| crystal | symmetry | theory | result |
|---|---|---|---|
| Ag2 F8 Ga1 Ni1 | P2/m | r2SCAN+U | m_e* (DOS) 5.2 m_e; CB effective density of states at 300 K 3e+20 cm⁻³; energy separation to the next conduction band of the same spin 3.44 eV; separation between the spin-up and spin-down conduction band minima 2.73 eV; m_h* 14 m_e; hole DOS mass m_dh 15 m_e |
| Ca1 Ge1 Li2 O4 | I-42m | r2SCAN | largest electro-optic tensor element r_ij 1.25 pm/V; largest EO figure of merit n³r 6.86 pm/V; maximum n³r/ε with ε along the applied field 0.57 pm/V |